We ran r2SCAN with HSE06 band edges on a Li-on-Ca substitution in NaCaSiO3(OH) (space group P2_1, no. 4) (remark: further charges may be stable) and found that its unpaired electrons (charge 0) is 1 and its unpaired electrons (charge -1) is 0.00.

When a Mn-on-Sb substitution in BiSbTe3 (space group P2/m, no. 10) is calculated with r2SCAN+rVV10 with HSE06 band edges (remark: further charges may be stable), the unpaired electrons (charge -1) is 5.

We ran r2SCAN with HSE06 band edges on a S-on-N substitution in Li2CN2 (space group I4/mmm, no. 139) and found that its unpaired electrons (charge +1) is 0.00, its unpaired electrons (charge 0) is 1 and its unpaired electrons (charge -1) is 0.00.

When a Si-site vacancy in InSiSe3 (space group P-31m, no. 162) is calculated with r2SCAN+rVV10 with HSE06 band edges (remark: further charges may be stable), the unpaired electrons (charge +2) is 0.00, the unpaired electrons (charge +1) is 1, the unpaired electrons (charge 0) is 0.00 and the unpaired electrons (charge -2) is 0.00.

We ran r2SCAN with HSE06 band edges on a F-site vacancy in Ba2CaF6 (space group Immm, no. 71) (site multiplicity 4, Wyckoff letter h, frac. coords 0 0.28 0.5) (remark: further charges may be stable) and found that its unpaired electrons (charge +1) is 0.00, its unpaired electrons (charge 0) is 1 and its unpaired electrons (charge -1) is 0.00.

We ran r2SCAN with HSE06 band edges on a Sb-site vacancy in ScGeSbO6 (space group P4_2nm, no. 102) and found that its unpaired electrons (charge +2) is 1, its unpaired electrons (charge 0) is 1, its unpaired electrons (charge -1) is 0.00, its unpaired electrons (charge -2) is 1 and its unpaired electrons (charge -3) is 0.00.

When a Cu-site vacancy in CsCuS4 (space group P2_12_12_1, no. 19) is calculated with r2SCAN+rVV10 with HSE06 band edges (remark: From another starting structure this defect rearranged the whole cell, so a lower form exists, its energies are upper limits, and its levels may be wrong), the unpaired electrons (charge +1) is 0.00, the unpaired electrons (charge 0) is 1 and the unpaired electrons (charge -1) is 0.00.

We ran r2SCAN with HSE06 band edges on an Al-site vacancy in InAlO3 (space group P6_3/mmc, no. 194) (remark: further charges may be stable) and found that its unpaired electrons (charge +2) is 3, its unpaired electrons (charge 0) is 3, its unpaired electrons (charge -2) is 1 and its unpaired electrons (charge -3) is 0.00.

When an Y-site vacancy in Y3ONS2 (space group C2/m, no. 12) (Wyckoff site 4i, x = 0.2, y = 0, z = 0.67) is calculated with r2SCAN with HSE06 band edges, the unpaired electrons (charge +3) is 0.00, the unpaired electrons (charge +2) is 1, the unpaired electrons (charge +1) is 0.00, the unpaired electrons (charge 0) is 1, the unpaired electrons (charge -1) is 0.00 and the unpaired electrons (charge -2) is 1.

When F vacancy in SrYF5 (space group C2/c) (site 8f at 0.24 0.46 0.6) is calculated with r2SCAN with HSE06 band edges (remark: further charges may be stable), the unpaired electrons (charge +1) is 0.00, the unpaired electrons (charge 0) is 1 and the unpaired electrons (charge -1) is 0.00.

When a Zr-site vacancy in β-ZrNBr is calculated with r2SCAN+rVV10 with HSE06 band edges, the unpaired electrons (charge +2) is 0.00, the unpaired electrons (charge -2) is 0.00, the unpaired electrons (charge -3) is 1 and the unpaired electrons (charge -4) is 0.00.

We ran r2SCAN with HSE06 band edges on a Ba-on-Sr substitution in Sr3O(CO4) (space group I4/mcm, no. 140) (Wyckoff position 4a (0, 0, 0.25)) (remark: further charges may be stable) and found that its unpaired electrons (charge 0) is 0.00, its unpaired electrons (charge -1) is 1 and its unpaired electrons (charge -2) is 2.

When the Mg self-interstitial in orthoenstatite-type MgGeO3 is calculated with r2SCAN with HSE06 band edges, the unpaired electrons (charge +2) is 0.00, the unpaired electrons (charge +1) is 1 and the unpaired electrons (charge 0) is 0.00.

When a Fe-on-Na substitution in CsNaTe (space group P4/nmm, no. 129) is calculated with r2SCAN+rVV10 with HSE06 band edges, the unpaired electrons (charge +2) is 5, the unpaired electrons (charge +1) is 4 and the unpaired electrons (charge 0) is 3.

We ran r2SCAN+rVV10 with HSE06 band edges on an Al-on-Mg substitution in Mg2TeSe (space group Cm, no. 8) (Wyckoff position 2a (0.23, 0, 0.74)) and found that its unpaired electrons (charge +1) is 0.00, its unpaired electrons (charge 0) is 1 and its unpaired electrons (charge -1) is 0.00.

When Nb on Li's site in Li3NbO4 (space group I-43m) is calculated with r2SCAN with HSE06 band edges (remark: further charges may be stable), the unpaired electrons (charge -3) is 1.